{"compound": "Mo3Ge", "space_group": "P6_3/mmc", "method": "PBEsol+DMFT", "electronic specific heat coefficient Cel/T [mJ/(mol K²)]": 5.980}
{"compound": "ordered Sr0.5Ca1.5Au", "space_group": "C2/m", "method": "r²SCAN", "hull distance [meV/atom]": 57, "cohesive energy per atom [eV per atom]": 3.06, "DOS at EF [per eV per atom]": 0.67, "Sommerfeld constant without mass enhancement [mJ/(mol K²)]": 4.71, "calculated density [g/cc]": 5.21, "formation energy E_f calculated with spin–orbit coupling (SOC) [eV per atom]": -0.585}
{"compound": "Fe5NiIr5Ga", "space_group": "P1", "method": "PBEsol+DMFT", "remark": "not the ground state", "electronic specific heat coefficient Cel/T [mJ/(mol K²)]": 125.6}
{"compound": "MoFeGaC", "space_group": "P-3m1", "method": "r²SCAN", "hull distance [meV/atom]": 165, "cohesive energy per atom [eV per atom]": 5.17, "DOS at EF [per eV per atom]": 0.44, "Sommerfeld constant without mass enhancement [mJ/(mol K²)]": 4.12, "calculated density [g/cc]": 8.10}
{"compound": "V2NiPd", "space_group": "P4/mmm", "method": "r²SCAN", "hull distance [meV/atom]": 62, "cohesive energy per atom [eV per atom]": 4.70, "DOS at EF [per eV per atom]": 0.76, "Sommerfeld constant without mass enhancement [mJ/(mol K²)]": 7.20, "calculated density [g/cc]": 8.60}
{"compound": "W2VSe4Te2", "space_group": "P3m1", "method": "PBEsol+DMFT", "electronic specific heat coefficient Cel/T [mJ/(mol K²)]": 25.236}
{"compound": "C15 TaV2", "method": "PBEsol+DMFT", "electronic specific heat coefficient Cel/T [mJ/(mol K²)]": 17.673}
{"compound": "ZnNiSi2O6", "space_group": "C2/c", "method": "harmonic phonons (r2SCAN+U, with PBEsol+U's Born charges)", "r2SCAN+U top-to-bottom frequency ratio of the first phonon gap (1 if gapless)": 1.04, "zero-point energy (r2SCAN+U) [meV/atom]": 87.5, "phonon entropy at 298 K calculated with r²SCAN+U [J/(mol K)]": 158, "harmonic isochoric heat capacity at 298 K from r2SCAN with a Hubbard U correction [J/(mol K)]": 166}
{"compound": "a-Si16.8Y10.2Al9.4B2.7O48.7N12.2", "method": "r2SCAN+rVV10", "remark": "a learned potential made the glass", "vibrational entropy S_vib at 300 K [k_B per atom]": 1.82, "zero-point energy (ZPE) [meV/atom]": 93.3}
{"compound": "Ca6Mg5Al", "space_group": "Immm", "method": "r²SCAN", "hull distance [meV/atom]": 32, "cohesive energy per atom [eV per atom]": 2.16, "DOS at EF [per eV per atom]": 0.67, "Sommerfeld constant without mass enhancement [mJ/(mol K²)]": 19.0, "calculated density [g/cc]": 1.78}
{"compound": "Sc2Te3", "space_group": "Fddd", "method": "r2SCAN+rVV10", "heat capacity at 50 K and constant volume [J/(mol K)]": 50.5, "heat capacity at 100 K and constant volume [J/(mol K)]": 91.0, "heat capacity at 200 K and constant volume [J/(mol K)]": 114.0, "heat capacity at 298 K and constant volume [J/(mol K)]": 119.5, "heat capacity at 600 K and constant volume [J/(mol K)]": 123.5, "heat capacity at 1000 K and constant volume [J/(mol K)]": 124.5}
{"compound": "IrAs3", "space_group": "Im-3", "method": "r²SCAN", "S_vib at 50 K [J/(mol K)]": 6.8, "S_vib at 100 K [J/(mol K)]": 30.8, "S_vib at 200 K [J/(mol K)]": 79.2, "S_vib at 298 K [J/(mol K)]": 114.4, "S_vib at 600 K [J/(mol K)]": 180.8, "S_vib at 1000 K [J/(mol K)]": 231.2}
{"compound": "Nd7AsBr12", "space_group": "R-3", "method": "r2SCAN+rVV10", "hull distance [meV/atom]": 16, "DOS at EF [per eV per atom]": 0.17, "Sommerfeld constant without mass enhancement [mJ/(mol K²)]": 8.2, "calculated density [g/cc]": 5.23}
{"compound": "AgTa4Te8", "space_group": "R-3m", "method": "r2SCAN+rVV10", "hull distance [meV/atom]": 114, "cohesive energy per atom [eV per atom]": 4.63, "DOS at EF [per eV per atom]": 0.57, "Sommerfeld constant without mass enhancement [mJ/(mol K²)]": 17.4, "calculated density [g/cc]": 8.53, "formation energy E_f calculated with spin–orbit coupling (SOC) [eV per atom]": -0.274}
{"compound": "RuNi3Cu4", "space_group": "P-4m2", "method": "PBEsol+DMFT", "electronic specific heat coefficient Cel/T [mJ/(mol K²)]": 41.904}
{"compound": "V5Pt3", "space_group": "P-4m2", "method": "PBEsol+DMFT", "electronic specific heat coefficient Cel/T [mJ/(mol K²)]": 49.368}
{"compound": "BaCoRhP2", "space_group": "I-4m2", "method": "r²SCAN", "hull distance [meV/atom]": 18, "cohesive energy per atom [eV per atom]": 4.76, "DOS at EF [per eV per atom]": 0.51, "Sommerfeld constant without mass enhancement [mJ/(mol K²)]": 5.95, "calculated density [g/cc]": 6.26}
{"compound": "Ta3Au4", "space_group": "I4/mmm", "method": "r²SCAN", "hull distance [meV/atom]": 65, "cohesive energy per atom [eV per atom]": 5.43, "DOS at EF [per eV per atom]": 0.70, "Sommerfeld constant without mass enhancement [mJ/(mol K²)]": 11.48, "calculated density [g/cc]": 18.11, "formation energy E_f calculated with spin–orbit coupling (SOC) [eV per atom]": -0.095}
{"compound": "ordered Mg2.5Zn0.5Al", "space_group": "Cmcm", "method": "r²SCAN", "hull distance [meV/atom]": 67, "cohesive energy per atom [eV per atom]": 2.13, "DOS at EF [per eV per atom]": 0.39, "Sommerfeld constant without mass enhancement [mJ/(mol K²)]": 3.72, "calculated density [g/cc]": 2.52}
{"compound": "RuO2", "space_group": "Pa-3", "lab value": "RuO2 (P42/mnm): linear thermal expansion coefficient = 3.6 10⁻⁶/K (polycrystal, 293 K), heat capacity = 56.5 J/(mol K) (298 K)", "method": "PBEsol", "lowest optical-branch frequency at the BZ center (negative for an imaginary mode) [cm-1]": 220.3, "coefficient of linear expansion at 300 K averaged over the three principal axes [ppm/°C]": 4.686, "Grüneisen parameter at 300 K": 1.400, "Cp(300 K) [J/(mol K)]": 53.52, "S(298.15 K) [J/(mol K)]": 40.56}
{"compound": "LaPtSn3", "space_group": "Cmmm", "method": "r²SCAN", "hull distance [meV/atom]": 11, "cohesive energy per atom [eV per atom]": 4.63, "DOS at EF [per eV per atom]": 0.26, "Sommerfeld constant without mass enhancement [mJ/(mol K²)]": 3.10, "calculated density [g/cc]": 8.80, "formation energy E_f calculated with spin–orbit coupling (SOC) [eV per atom]": -0.737}
{"compound": "Hf2Si", "space_group": "I4/mcm", "method": "r²SCAN", "S_vib at 50 K [J/(mol K)]": 8.1, "S_vib at 100 K [J/(mol K)]": 30.0, "S_vib at 200 K [J/(mol K)]": 67.5, "S_vib at 298 K [J/(mol K)]": 93.9, "S_vib at 600 K [J/(mol K)]": 143.7, "S_vib at 1000 K [J/(mol K)]": 181.5}
{"compound": "Ca3Ni2Ge7", "space_group": "Cmmm", "method": "r²SCAN", "hull distance [meV/atom]": 71, "cohesive energy per atom [eV per atom]": 4.01, "DOS at EF [per eV per atom]": 0.45, "Sommerfeld constant without mass enhancement [mJ/(mol K²)]": 12.8, "calculated density [g/cc]": 5.48}
{"compound": "TaNbW", "space_group": "Fmm2", "method": "r²SCAN", "hull distance [meV/atom]": 45, "cohesive energy per atom [eV per atom]": 7.48, "DOS at EF [per eV per atom]": 0.93, "Sommerfeld constant without mass enhancement [mJ/(mol K²)]": 6.60, "calculated density [g/cc]": 14.73, "formation energy E_f calculated with spin–orbit coupling (SOC) [eV per atom]": -0.023}